Simulation summary

According to r²SCAN+rVV10, Fe₂Ca₃O₅Br₂ (I4/mmm) has a unit cell volume (Z = 2) of 371.5 Å³. At the LDA level, ReRb₂CsO₄ (P4̄2₁m) shows a unit cell volume of 324.8 Å³, a number of formula units Z of 2 and a volume per atom of 20.30 Å³. According to r²SCAN, CdKSb (P6₃/mmc) has a unit cell volume of 207.5 Å³ and a number of atoms in the cell of 6. At the r²SCAN level, MgBa₅ (P4/mmm) shows a unit cell volume of 356.9 Å³ and a number of atoms in the cell of 6. At the r²SCAN level, Zr4TiIn3 (I4/mmm) shows a unit cell volume of 345.9 Å³ and a number of atoms in the cell of 16. At the HSEsol level, bixbyite Ga₂O₃ shows a unit cell volume (80 atoms) of 776.0 Å³. According to rVV10, C6H6AlIO2 (P-1) has a unit cell volume (32 atoms) of 390.9 Å³. According to r²SCAN, GaHgSe (P3m1) has a unit cell volume of 169.9 Å³, a number of atoms in the cell of 6 and a volume per atom of 28.31 Å³. According to EAM (force field), TaMoNiAl (F-43m) has a unit cell volume of 250.9 Å³, a number of atoms in the cell of 16 and a volume per atom of 15.68 Å³. At the PW91 level, MoPdGe (P4/nmm) shows a unit cell volume of 97.96 Å³, a number of formula units Z of 2 and a volume per atom of 16.33 Å³. According to HSE, ZnCdAs4 (P2/m) has a unit cell volume of 124.7 Å³, a number of atoms in the cell of 6 and a volume per atom of 20.79 Å³. At the r²SCAN level, ordered In₀.₇₅Ga₀.₂₅ (P4/mmm) shows a unit cell volume (4 atoms) of 97.00 Å³.